Formula  Case  Functional  Remark  Result
β-gallium(III) oxide  migration of the As interstitial, q = +5  r2SCAN  r2SCAN's barrier changed by +0.31 eV from the smaller supercell to the larger, so it may not be converged in the cell's size; In r2SCAN a form with the displaced host atom further from the guest, or the host further rearranged, lies up to 0.4 eV below the lowest compact form  migration barrier along [0 0 1] 1.36 eV; upper-bound migration barrier for 3D percolation 2.39 eV
ordered ferroelectric Hf0.5Zr0.5O2  migration of the C interstitial, q = +4  r2SCAN  -  migration barrier along [1 0 0] 0.98 eV; two-dimensional migration barrier ΔEm in the (0 1 0) plane (upper limit) 1.65 eV; upper-bound migration barrier for 3D percolation 2.40 eV